First-principles data

| Crystal | Space group | Method | Remark | Frequency of the most unstable phonon mode [cm-1] | Largest phonon frequency in the Brillouin zone [cm-1] | Highest longitudinal-optic mode frequency at the Brillouin zone centre [cm-1] |
|---|---|---|---|---|---|---|
| ordered InSe0.5S0.5 | P3m1 | r²SCAN+rVV10 | has imaginary modes | -12 | 367 | 367 |